Computed values

Formula	Space group	Method	Result
cadmium tin oxide (CdSnO3)	Pnma	DFT (PBEsol)	volume of the unit cell (Z = 4) 244.0 Å³
PbSrHfSnO6	Pmmm	r2SCAN meta-GGA	volume of the unit cell (10 atoms) 137.4 Å³
calcium carbide (CaC2)	Immm	r2SCAN meta-GGA	volume of the unit cell 98.10 Å³; number of atoms in the cell 6
ZrOTe	P-4m2	DFT (PBEsol)	volume of the unit cell 138.4 Å³; number of formula units Z 2
calcium iodide (CaI2)	Pnnm	DFT (PBE)	volume of the unit cell 256.1 Å³; number of atoms in the cell 6; volume per atom 42.69 Å³
rock-salt TaC	Fm-3m	r2SCAN meta-GGA	volume of the unit cell (8 atoms) 89.19 Å³
CsCl-type InRh	Pm-3m	PW91	volume of the unit cell (2 atoms) 33.81 Å³; volume per atom 16.91 Å³
cadmium mercury zinc sulfide (CdHg2Zn2S5)	R3m	r2SCAN meta-GGA	volume of the unit cell (hexagonal axes) 695.3 Å³; number of formula units Z 3
indium tin selenide (InSnSe)	P-3m1	r2SCAN+rVV10	volume of the unit cell 189.1 Å³; number of atoms in the cell 6
Mg2Cu	Fm-3m	rVV10	volume of the unit cell 247.5 Å³; number of formula units Z 4; volume per atom 20.63 Å³
tungsten cobalt boride (WCo2B)	Cmcm	r2SCAN meta-GGA	volume of the unit cell (16 atoms) 161.0 Å³
Lu-Pt compound Lu7Pt3	P63mc	r2SCAN meta-GGA	volume of the unit cell (20 atoms) 492.8 Å³